Computed values

* CaAl4O7 (CA2) (C2/c): r2SCAN isochoric heat capacity (50 K) 19 J/(mol K), isochoric heat capacity (100 K) 67 J/(mol K), isochoric heat capacity (200 K) 146 J/(mol K), isochoric heat capacity (298 K) 198 J/(mol K), isochoric heat capacity (600 K) 264 J/(mol K), isochoric heat capacity (1000 K) 286 J/(mol K) [expt.: heat capacity = 199.6 J/(mol K) (298 K)]
* Mg2InN (Cmcm): r2SCAN energy above hull 61 meV/atom, cohesive energy 3.21 eV/atom, states at Fermi level 0.11 per eV per atom, unenhanced Sommerfeld coefficient 1.04 mJ/(mol K²), density 4.39 g/cm³
* WC-type ruthenium monoboride (RuB): PBEsol+DMFT electronic heat capacity coefficient γ 1.380 mJ/(mol K²)
* GdZnSn2 (P4/nmm): r2SCAN vibrational entropy (50 K) 32.4 J/(mol K), vibrational entropy (100 K) 79.2 J/(mol K), vibrational entropy (200 K) 141.2 J/(mol K), vibrational entropy (298 K) 179.6 J/(mol K), vibrational entropy (600 K) 248.4 J/(mol K), vibrational entropy (1000 K) 299.2 J/(mol K)
* Mg(BF4)3 (P63/m): r2SCAN+rVV10 energy above hull 69 meV/atom, cohesive energy 4.93 eV/atom, states at Fermi level 0.30 per eV per atom, unenhanced Sommerfeld coefficient 11.4 mJ/(mol K²), density 2.60 g/cm³
* VPtS2Se2 (Pm), keeping the TaPtS2Se2 lattice: PBEsol+DMFT electronic heat capacity coefficient γ 27.588 mJ/(mol K²)
* ScIrGe (P4/nmm): r2SCAN energy above hull 128 meV/atom, cohesive energy 5.92 eV/atom, states at Fermi level 0.30 per eV per atom, unenhanced Sommerfeld coefficient 2.13 mJ/(mol K²), density 9.75 g/cm³, formation energy with spin-orbit coupling -0.896 eV/atom
* NbNi2 (I4/mmm): r2SCAN energy above hull 32 meV/atom, cohesive energy 5.48 eV/atom, states at Fermi level 0.46 per eV per atom, unenhanced Sommerfeld coefficient 3.27 mJ/(mol K²), density 8.96 g/cm³
* MgB (R-3m): PET-OMAD-S (machine-learned potential) entropy at 298.15 K 29.08 J/(mol K)
* BaTe3O7 (P21/c): r2SCAN vibrational entropy (50 K) 37 J/(mol K), vibrational entropy (100 K) 97 J/(mol K), vibrational entropy (200 K) 200 J/(mol K), vibrational entropy (298 K) 280 J/(mol K), vibrational entropy (600 K) 449 J/(mol K), vibrational entropy (1000 K) 583 J/(mol K)
* ordered Ag3In0.8Ga0.2 (P4/mmm): r2SCAN energy above hull 19 meV/atom, cohesive energy 2.80 eV/atom, states at Fermi level 0.27 per eV per atom, unenhanced Sommerfeld coefficient 2.52 mJ/(mol K²), density 9.86 g/cm³
* SrScCu2 (P4/mmm): r2SCAN energy above hull 120 meV/atom, cohesive energy 3.47 eV/atom, states at Fermi level 0.91 per eV per atom, unenhanced Sommerfeld coefficient 8.60 mJ/(mol K²), density 5.09 g/cm³
* ScRuMoO6 (P-421m): PET-MAD, harmonic, at constant volume, on a structure that the potential relaxed and DFT didn't harmonic heat capacity at 298 K by a learned potential 170.1 J/(mol K)
* V4FeRu5 (P4/mmm): r2SCAN energy above hull 8 meV/atom, cohesive energy 5.76 eV/atom, states at Fermi level 0.89 per eV per atom, unenhanced Sommerfeld coefficient 21.1 mJ/(mol K²), density 9.50 g/cm³
* Sr2NiZn3 (Pmm2): r2SCAN energy above hull 59 meV/atom, cohesive energy 2.28 eV/atom, states at Fermi level 0.56 per eV per atom, unenhanced Sommerfeld coefficient 7.92 mJ/(mol K²), density 5.00 g/cm³
* Ca2MgRh4Sb3 (P-4m2): r2SCAN energy above hull 50 meV/atom, cohesive energy 4.29 eV/atom, states at Fermi level 0.57 per eV per atom, unenhanced Sommerfeld coefficient 13.4 mJ/(mol K²), density 7.12 g/cm³, formation energy with spin-orbit coupling -0.758 eV/atom
* SrIrGa (P4/nmm): r2SCAN energy above hull 0.0 meV/atom, cohesive energy 4.53 eV/atom, states at Fermi level 0.12 per eV per atom, unenhanced Sommerfeld coefficient 0.87 mJ/(mol K²), density 8.12 g/cm³, formation energy with spin-orbit coupling -0.588 eV/atom
* CaMgPtGa2 (Imm2): r2SCAN energy above hull 73 meV/atom, cohesive energy 3.72 eV/atom, states at Fermi level 0.51 per eV per atom, unenhanced Sommerfeld coefficient 6.00 mJ/(mol K²), density 6.58 g/cm³, formation energy with spin-orbit coupling -0.674 eV/atom
* Ti6RhGa (Amm2): r2SCAN energy above hull 78 meV/atom, cohesive energy 4.89 eV/atom, states at Fermi level 0.71 per eV per atom, unenhanced Sommerfeld coefficient 13.44 mJ/(mol K²), density 5.87 g/cm³
* LaNi5Al2 (I4/mmm): PBEsol+DMFT electronic heat capacity coefficient γ 9.712 mJ/(mol K²)
* CoTiF6 (R-3): r2SCAN+U vibrational entropy (50 K) 13.6 J/(mol K), vibrational entropy (100 K) 50.4 J/(mol K), vibrational entropy (200 K) 126.4 J/(mol K), vibrational entropy (298 K) 186.4 J/(mol K), vibrational entropy (600 K) 311.2 J/(mol K), vibrational entropy (1000 K) 409.6 J/(mol K)
* Ba2CaRuO6 (I4/m): PBEsol+DMFT (remark: not the ground state) electronic heat capacity coefficient γ 52.84 mJ/(mol K²)
* MnFe3Si4 (R3), -1.6% biaxial strain in the (0001) plane: PBEsol+DMFT electronic heat capacity coefficient γ 24.808 mJ/(mol K²)
* cubic antiperovskite Sr3SbN: r2SCAN+rVV10 isochoric heat capacity (50 K) 52.5 J/(mol K), isochoric heat capacity (100 K) 87.0 J/(mol K), isochoric heat capacity (200 K) 110.0 J/(mol K), isochoric heat capacity (298 K) 117.5 J/(mol K), isochoric heat capacity (600 K) 122.5 J/(mol K), isochoric heat capacity (1000 K) 124.0 J/(mol K)
* Sn (tin) (Pm-3m): r2SCAN energy above hull 142 meV/atom, cohesive energy 3.12 eV/atom, states at Fermi level 0.55 per eV per atom, unenhanced Sommerfeld coefficient 1.29 mJ/(mol K²), density 6.91 g/cm³, formation energy with spin-orbit coupling 0.140 eV/atom [expt.: Sn (grey tin, Fd-3m): formation enthalpy = -2.09 kJ/mol (298 K, relative to white tin); Sn (tetragonal, I41/amd): cohesive energy = 3.14 eV per atom; Sn (white, I41/amd): density = 7298 kg/m³, or 7.298 g/cm³ (293 K); Sn (β (white), I41/amd): Sommerfeld coefficient = 1.78 mJ/(mol K²)]
* SrAgTe2 (I4/mmm): r2SCAN+rVV10 energy above hull 63 meV/atom, cohesive energy 3.52 eV/atom, states at Fermi level 0.11 per eV per atom, unenhanced Sommerfeld coefficient 1.08 mJ/(mol K²), density 6.49 g/cm³, formation energy with spin-orbit coupling -0.983 eV/atom
* SrGaPO (P63mc): r2SCAN vibrational entropy (50 K) 9.6 J/(mol K), vibrational entropy (100 K) 32.4 J/(mol K), vibrational entropy (200 K) 74.8 J/(mol K), vibrational entropy (298 K) 107.2 J/(mol K), vibrational entropy (600 K) 171.6 J/(mol K), vibrational entropy (1000 K) 221.6 J/(mol K)
* BaPd2InGa (P4/nmm): r2SCAN energy above hull 31 meV/atom, cohesive energy 3.80 eV/atom, states at Fermi level 0.54 per eV per atom, unenhanced Sommerfeld coefficient 6.35 mJ/(mol K²), density 7.81 g/cm³
* Sc3CoAl3Ge2 (P-62m): r2SCAN energy above hull 0.0 meV/atom, cohesive energy 4.69 eV/atom, states at Fermi level 0.29 per eV per atom, unenhanced Sommerfeld coefficient 6.21 mJ/(mol K²), density 4.62 g/cm³
* Hf2V3Fe (P63/mmc): r2SCAN energy above hull 7 meV/atom, cohesive energy 5.33 eV/atom, states at Fermi level 0.78 per eV per atom, unenhanced Sommerfeld coefficient 10.98 mJ/(mol K²), density 9.94 g/cm³, formation energy with spin-orbit coupling -0.096 eV/atom
* Sr2Sn2AsP (P4mm): r2SCAN+rVV10 energy above hull 3 meV/atom, cohesive energy 3.80 eV/atom, states at Fermi level 0.28 per eV per atom, unenhanced Sommerfeld coefficient 3.96 mJ/(mol K²), density 4.95 g/cm³, formation energy with spin-orbit coupling -0.896 eV/atom
* Sr3Ir4Ge4 (Immm): r2SCAN energy above hull 51 meV/atom, cohesive energy 5.15 eV/atom, states at Fermi level 0.41 per eV per atom, unenhanced Sommerfeld coefficient 10.7 mJ/(mol K²), density 9.52 g/cm³, formation energy with spin-orbit coupling -0.637 eV/atom